DFT results

Lu3AlO6 (space group R-3) was studied in G₀W₀@r2SCAN, with spin-orbit coupling where it matters, averaged at 300 K, over all directions, where its mean hole mass by G0W0 equals 2.70 mₑ.
Within G₀W₀@r2SCAN, with spin-orbit coupling where it matters, averaged at 300 K, over all directions, RuP₄ (space group P4₁2₁2, no. 92) (start: r²SCAN, carriers: holes) is found to have a mean hole mass by G0W0 of 0.92 mₑ.
Within G₀W₀@r2SCAN, with spin-orbit coupling where it matters, averaged at 300 K, over all directions, Sr₂Sn (space group Pnma, no. 62) is found to have a mean hole mass by G0W0 of 0.44 mₑ.
Tl₂Si₂O₅ (space group Pbcn, no. 60) (start: r²SCAN, carriers: holes) was studied in G₀W₀@r2SCAN, with spin-orbit coupling where it matters, averaged at 300 K, over all directions, where its mean hole mass by G0W0 equals 1.00 mₑ.